Computed values

Task: estimate the r²SCAN result for amorphous In38Al29Sn17Ga16 oxide (remark: a learned potential made the glass).
Answer: total dielectric constant (electronic + ionic) 13.627